Computed values

monoclinic Ca5F4N4Sr3 (Cm) by r²SCAN -> average electronic part of the relative permittivity 4.106, mean long-wavelength refractive index 2.026
O4SiZn2 phase IV, Au-for-Si substitution by the study of a defect (r²SCAN, against HSE06's band edges) -> E_f(defect) at EF = (EV + EC)/2 for the most favorable chemical potentials 5.28 eV
cubic TaN (100) deposited on cubic SrTiO3 (100) by r²SCAN+rVV10 (remark: this method failed a lab check: work of separation) -> work of separation 1.95 J m-2
rhombohedral Th2Y3 (R-3m) by r²SCAN -> Ep,mid/Ep,max of the three principal plasma energies 1, flat-surface solar absorptance 30 %, light transmittance τv of a layer of thickness 10 nm under daylight illumination 15 %, plasmonic quality factor −ε1/ε2 at 633 nm 0.41, reflectance (633 nm) 69 %, reflectance difference between polarizations at 633 nm 3 points
tetragonal In4Pd5Sc (P4/mmm) by r²SCAN -> K0 130 GPa
orthorhombic Al2AsIn2P3 (Fmm2), Ge-for-As substitution, 1 of 4 replaced by PBEsol -> substitution energy 1.65 eV
orthorhombic Ba2GaPt3 (Pmm2) by PBEsol -> lowest Γ-point phonon frequency excluding acoustic modes (imaginary reported as negative) 44.95 cm^-1
Y3Mg3RhAl2 (P-62m) by r²SCAN -> unscreened free-carrier plasma energy ħω_p 3.33 eV, unscreened plasma energy (minimum over polarisation directions) 3.06 eV, energy of the lowest-lying plasmon 12.90 eV, plasmonic quality factor −ε1/ε2 at 633 nm 0.33, αs (opaque sample) 40 %, visible light transmission (VLT) through a 10 nm film 30 %
HfO4Zr (P21), Hf vacancy, in the growth limit that most favours this defect by r²SCAN with HSE06 band edges (remark: further charges may be stable) -> defect formation energy at the valence band maximum (q = -4) 13.65 eV
trigonal CuPZn (P3m1) by r²SCAN -> spectral extent of optical hyperbolicity 0.24 eV, interband ε2 averaged over 800–2500 nm 3.0
alpha-quartz-type BeF2 by r²SCAN -> C11 50.2 GPa, C12 9.7 GPa, C13 7.9 GPa, C33 67.2 GPa, C44 34.6 GPa, C14 -8.6 GPa
rhombohedral Ca3O6Te (R-3) by r²SCAN -> electric field gradient Vzz at Ca -1.71 ×10²¹ V/m², quadrupole asymmetry parameter for calcium 0.37, absolute value of the nuclear quadrupole coupling constant of calcium 1.69 MHz, frequency of the uppermost Ca NQR line 0.356 MHz
monoclinic C8H18N4O3 (C2/c) by r²SCAN+rVV10 shifted to the HSE06 gap -> refractive index extrapolated to infinite wavelength 1.63, optical dielectric constant 2.65, index of refraction at 589 nm 1.64, long-wavelength birefringence 0.026, double refraction for 589 nm light 0.026, νd 67
tetragonal CeGe4Mn2O12 (P4/nbm), native O interstitial by r²SCAN+U -> O–host binding energy for a single guest atom -0.09 eV, change in cell volume induced by one extra oxygen atom -11.4 Å^3, total magnetic moment of the cell with one extra O atom relative to the pristine cell 0.00 μ_B, magnitude of the volume change on inserting one O atom 11.43 Å^3
tetragonal Ni2PRh4Sc2 (I4/mmm) by r²SCAN -> reflectance trough wavelength 420 nm, reflectance R(λ_dip) 47 %
CaSc3Au4 (R-3m) by r²SCAN -> g(EF) 0.53 per eV per atom
orthorhombic Ag2Al3NiSc2Zr (Amm2) by r²SCAN -> modulus of rigidity (G) 49.3 GPa, elastic modulus (E) 129 GPa, Poisson ratio 0.30, density 5.57 g/cc, bulk modulus under hydrostatic loading 109 GPa, AU 0.87
SrHfSi3O9 (P-6c2), La on Sr's site by r²SCAN with HSE06 band edges -> number of unpaired electrons in the +1 charge state 0.00, number of unpaired electrons in the 0 charge state 1
La3SnSi (Cmmm) by r²SCAN (remark: metallic, and in good metals electrons carry most of the heat) -> K/μ 1.76, longitudinal sound velocity vL 3.95 km s⁻¹, shear wave velocity 2.25 km s⁻¹, vm 2.50 km s⁻¹, ΘD 236 K, theoretical minimum κL 0.47 W m⁻¹ K⁻¹
orthorhombic Cu10ScZr (Pmmm) by r²SCAN -> imaginary part of the interband dielectric function at 0.5 eV 89, imaginary part of the interband dielectric function at 0.75 eV 78, imaginary part of the interband dielectric function at 1 eV 44, imaginary part of the interband dielectric function at 1.25 eV 26, imaginary part of the interband dielectric function at 1.5 eV 18, imaginary part of the interband dielectric function at 2 eV 15
Gd4Hf3O12 (P-1) by r²SCAN shifted to the HSE06 gap -> refractive index at 589 nm in a direction 51° from the b axis 2.02, refractive index at 589 nm for light polarized at 36° to a 2.05, refractive index at 589 nm in a direction 42° from the b axis 2.05
BaAs2 (P21/c) by HSE06 -> calculated smallest direct band-gap energy Eg,dir 1.03 eV, calculated fundamental gap including spin–orbit effects 0.91 eV
monoclinic Au5Ca4Ge2 (P2/m) by r²SCAN -> enthalpy of formation -0.71 eV atom⁻¹
trigonal Ga2LuPt2Sr (P-3m1) by r²SCAN -> DOS near EF (about ±0.2 eV) 0.499 states/eV per atom, Drude plasma energy ħω_p averaged over directions 5.212 eV, ħω_p,ab 6.060 eV, intraband plasma frequency ωp (E ∥ c) 2.837 eV, product of resistivity and electron mean free path, averaged over directions 12.88 10⁻¹⁶ Ω m², bulk resistivity × MFP, basal plane 9.994 10⁻¹⁶ Ω m²
monoclinic Ag2O4Te (C2/c) by HSE06 -> calculated smallest direct band-gap energy Eg,dir 1.25 eV, calculated fundamental gap including spin–orbit effects 1.23 eV, calculated lowest direct energy gap with spin–orbit effects 1.23 eV
orthorhombic Au6ScZr (Pmm2) by r²SCAN -> N(EF) with SOC 0.38 per eV per atom
Pb2ScTaO6 (P4/mmm) by MACE-MPA-0 (machine-learned potential) -> volume per atom 13.8 A^3/atom
monoclinic CSi12Ti20 (P2/m) by r²SCAN -> average Bader volume of Ti 11.0 Å^3, average Bader volume of Si 21.5 Å^3, average Bader volume of C 13.4 Å^3
rhombohedral B3Ba3FeO9 (R-3) by HSE06 -> calculated bandgap energy 3.72 eV
tetragonal Cr8Ir (I4/mmm) by r²SCAN -> Cr 3d electron count per atom (filled states) 5.0, chromium 3d band centre (filled states only, Fermi level at zero) -2.58 eV, Ir 5d electron count per atom (filled states) 8.0, iridium 5d band centre (filled states only, Fermi level at zero) -3.66 eV
tetragonal Ta3W2 (I4/mmm) by HISS -> DOS near EF (about ±0.2 eV) 0.730 states/eV per atom
cubic InNb6Tl (Pm-3), SL with (m, n) = (1, 1) by SevenNet-0 (machine-learned potential) -> Debye temperature ΘD from the average sound velocity 246.9 K